Calculated properties

rhombohedral nickel platinum telluride NiPt$_{2}$Te$_{6}$ (R-3)
functional: PET-OMAD-S (machine-learned potential)
average linear CTE at room temperature: 6.493 ppm/°C
Grüneisen γ(300 K): 0.730
Cp (300 K): 217.89 J/(mol K)
entropy at 298.15 K: 364.68 J/(mol K)

cubic rhodium aluminum boride Rh$_{6}$Al$_{2}$B (Fm-3m), (111) facet, 4.5 Å film
functional: PBEsol+DMFT
Sommerfeld constant: 53.100 mJ/(mol K²)

rhombohedral cesium neptunium tin sulfide Cs$_{3}$Np$_{3}$SnS$_{8}$ (R-3m)
functional: r2SCAN+rVV10
E above hull: 52 meV/atom
cohesive energy (E$_{coh}$): 4.65 eV/atom
density of states at the Fermi level: 0.32 per eV per atom
band-structure Sommerfeld coefficient γ$_{band}$: 11.2 mJ/(mol K²)
ρ: 5.27 g/cm^3
formation energy E$_{f}$ calculated with spin–orbit coupling (SOC): -1.611 eV/atom

hexagonal Cr$_{3}$Fe$_{3}$GeAs$_{2}$ (P-62m)
functional: DFT (r2SCAN)
E above hull: 114 meV/atom
cohesive energy (E$_{coh}$): 3.89 eV/atom
density of states at the Fermi level: 0.63 per eV per atom
band-structure Sommerfeld coefficient γ$_{band}$: 13.41 mJ/(mol K²)
ρ: 7.08 g/cm^3

orthorhombic scandium aluminum carbide Sc$_{3}$AlC$_{4}$ (Immm)
functional: DFT (r2SCAN)
E above hull: 13 meV/atom
cohesive energy (E$_{coh}$): 6.33 eV/atom
density of states at the Fermi level: 0.22 per eV per atom
band-structure Sommerfeld coefficient γ$_{band}$: 4.08 mJ/(mol K²)
ρ: 3.77 g/cm^3

Mg3S2Se (Immm)
functional: DFT (PBEsol)
softest optical mode frequency at q = 0 (negative if unstable): 120.6 1/cm
average linear CTE at room temperature: 15.66 ppm/°C
Grüneisen γ(300 K): 1.671
Cp (300 K): 140.58 J/(mol K)
entropy at 298.15 K: 168.90 J/(mol K)

monoclinic ordered Hf$_{0.5}$Ti$_{0.5}$TaO$_{4}$ (P2/m), at 2.5 GPa
functional: PBEsol+DMFT
Sommerfeld constant: 22.620 mJ/(mol K²)

monoclinic sodium manganese tantalum selenide Na$_{2}$Mn$_{2}$TaSe$_{6}$ (C2/m)
functional: DFT (r2SCAN)
E above hull: 24 meV/atom
cohesive energy (E$_{coh}$): 3.88 eV/atom
density of states at the Fermi level: 0.14 per eV per atom
band-structure Sommerfeld coefficient γ$_{band}$: 3.7 mJ/(mol K²)
ρ: 5.20 g/cm^3
formation energy E$_{f}$ calculated with spin–orbit coupling (SOC): -0.990 eV/atom

orthorhombic strontium palladium tin antimonide SrPdSnSb (Cmcm)
functional: r2SCAN+rVV10
E above hull: 58 meV/atom
cohesive energy (E$_{coh}$): 3.95 eV/atom
density of states at the Fermi level: 0.45 per eV per atom
band-structure Sommerfeld coefficient γ$_{band}$: 4.20 mJ/(mol K²)
ρ: 6.92 g/cm^3
formation energy E$_{f}$ calculated with spin–orbit coupling (SOC): -0.788 eV/atom

MoRuSi (P-6m2)
functional: PBEsol+DMFT
Sommerfeld constant: 3.483 mJ/(mol K²)

Zr5Ge4 (P41212)
functional: DFT (r2SCAN)
E above hull: 0.0 meV/atom
cohesive energy (E$_{coh}$): 5.81 eV/atom
density of states at the Fermi level: 0.57 per eV per atom
band-structure Sommerfeld coefficient γ$_{band}$: 12.15 mJ/(mol K²)
ρ: 7.13 g/cm^3

tetragonal Mg-Pd-In compound Mg$_{4}$Pd$_{5}$In (P4/mmm)
functional: DFT (r2SCAN)
E above hull: 18 meV/atom
cohesive energy (E$_{coh}$): 3.67 eV/atom
density of states at the Fermi level: 0.36 per eV per atom
band-structure Sommerfeld coefficient γ$_{band}$: 8.6 mJ/(mol K²)
ρ: 7.69 g/cm^3

orthorhombic zirconium titanium vanadium nitride ZrTiVN$_{4}$ (Cmc2$_{1}$)
functional: PBEsol+DMFT
Sommerfeld constant: 5.726 mJ/(mol K²)

NiSO4 (Pmn21)
functional: r2SCAN+U
molar heat capacity at constant volume at 50 K: 11.4 J/(mol K)
molar heat capacity at constant volume at 100 K: 39.0 J/(mol K)
molar heat capacity at constant volume at 200 K: 75.0 J/(mol K)
molar heat capacity at constant volume at 298 K: 96.6 J/(mol K)
molar heat capacity at constant volume at 600 K: 128.4 J/(mol K)
molar heat capacity at constant volume at 1000 K: 141.0 J/(mol K)
observed: NiSO4 (Cmcm): heat capacity = 97.7 J/(mol K) (298.15 K)

anti-NiAs-type NbN
functional: DFT (PBEsol)
softest optical mode frequency at q = 0 (negative if unstable): 175.9 1/cm
average linear CTE at room temperature: 4.724 ppm/°C
linear thermal expansion coefficient perpendicular to the c axis at room temperature: 6.186 ppm/°C
linear thermal expansion coefficient parallel to the c axis at room temperature: 1.800 ppm/°C
Grüneisen γ(300 K): 1.652
Cp (300 K): 37.18 J/(mol K)
observed: NbN (fcc, Fm-3m): linear thermal expansion coefficient = 10.1 10⁻⁶/K; NbN (phase not stated): linear thermal expansion coefficient = 10.1 10⁻⁶/K (293 to 543 K), heat capacity = 38.99 J/(mol K) (298.15 K)

Y3InS2 (P63/mmc), element: In, at: M
functional: r2SCAN, harmonic
ω$_{upper}$/ω$_{lower}$ of the lowest phonon gap (r2SCAN, 1 if none): 1.06
vibrational zero-point energy at the r²SCAN level: 31.7 meV/atom
vibrational contribution to the entropy at 298 K using the r²SCAN functional: 210.0 J/(mol K)
r2SCAN minimum phonon frequency at M (imaginary modes shown as negative): 16 1/cm
In phonon band center from r2SCAN: 81 1/cm
mean force constant of In (r2SCAN): 60 N/m